DFT results

Within vdW-DF-C09, monoclinic Cd1 Mg2 S4 Zn1 (Cm) is found to have a unit cell volume of 363.3 Å³, a number of formula units Z of 2 and a volume per atom of 22.70 Å³. SbInO3 (Cm) was studied in r2SCAN, where its cell volume V (10 atoms) equals 158.3 Å³. Within SevenNet-0 (machine-learned potential), Mg2Zn3O5 (Imm2) is found to have a unit cell volume (20 atoms) of 247.2 Å³. MgSc6Cu5 (Cmmm) was studied in MACE-MPA-0 (machine-learned potential), where its unit cell volume equals 433.8 Å³ and its number of formula units Z equals 2.